DFT results

Within r²SCAN+rVV10 with HSE06 band edges, tetragonal Ba4As2O(101) on an orthorhombic AlGaN2(010) [wurtzite (10-10)] substrate, coincidence cell 2 is found to have an E_v(Ba4As2O) - E_v(AlGaN2) of 1.34 eV and an E_c(Ba4As2O) - E_c(AlGaN2) of -1.92 eV.